Calculated properties

At the r2SCAN level, MnPd₂Zn [Pmmm] shows a magnetic moment per formula unit of 0.00 μB. At the r2SCAN level, N₃OP₂Tl [Ima2] shows a magnetic moment per formula unit of 0.00 μB. According to PBE, monostrontium ruthenate [Imma] has a magnetic moment per formula unit of 1.94 μB. According to HSE06, SSiU [P4/nmm] (remark: other calculations of this phase find no net moment) has a magnetic moment per formula unit of 2.08 μB. At the rVV10 level, perovskite rubidium cobalt trifluoride (remark: in its own antiferromagnetic order) shows a magnetic moment per formula unit of 0.00 μB. At the r2SCAN level, Co4SnS8 [F-43m] shows a magnetic moment per formula unit of 0.00 μB. At the r2SCAN level, Co₃Ir₂Rh [P2₁/m] shows a magnetic moment per formula unit of 8.02 μB. According to r²SCAN+D4, F₂O₁₁Se₆ [C2] has a magnetic moment per formula unit of 0.00 μB. According to MGGAC, AuFeGa₂Rh₄ [P4/mmm] (remark: another spin order may be lower) has a magnetic moment per formula unit of 5.01 μB. At the r²SCAN+rVV10 level, ZnAl2Te4 [I-4] shows a magnetic moment per formula unit of 0.00 μB. According to LAK, silver chromium disulfide [R3m] (remark: other calculations of this phase find no net moment) has a magnetic moment per formula unit of 3.00 μB. At the r2SCAN level, Ba₂NiO₆Ru [Fm3̄m] shows a magnetic moment per formula unit of 4.0 μB. At the r²SCAN+rVV10 level, tetradymite-type Hf₂PTe₂ shows a magnetic moment per formula unit of 0.00 μB. At the r2SCAN level, AgCd₃ [P6̄m2] shows a magnetic moment per formula unit of 0.00 μB. According to r²SCAN-L, Ca₂FeO₆Pb [I4/m] (remark: not the ground state) has a magnetic moment per formula unit of 2.10 μB. At the r²SCAN+U level, Ni3Rh2O6 [C2/m] shows a magnetic moment per formula unit of 0.00 μB. At the HSE06 level, Cr₃GaO₆ [R3] shows a magnetic moment per formula unit of 3.0 μB. At the r2SCAN level, F₃MgO₃SnV [Pmn2₁] (remark: the magnetic order is undecided) shows a magnetic moment per formula unit of 2.00 μB. According to HSE06, Mn2Rh3Ge [Cmmm] has a magnetic moment per formula unit of 9.57 μB. According to HSE06, MnRh [Pm3̄m] (remark: other calculations of this phase find no net moment) has a magnetic moment per formula unit of 5.0 μB. At the HSE06 level, Nd2NiO4 [I4/mmm] (remark: not the ground state) shows a magnetic moment per formula unit of 8.00 μB. At the r²SCAN+U+rVV10 level, Cl₆FePd [C2] (remark: the magnetic order is undecided) shows a magnetic moment per formula unit of 4.0 μB. At the r2SCAN level, C₃Cr₂Ge₃Ti₄ [C2/c] shows a magnetic moment per formula unit of 0.00 μB. According to r2SCAN, Li3CuZn5 [P-3m1] has a magnetic moment per formula unit of 0.00 μB.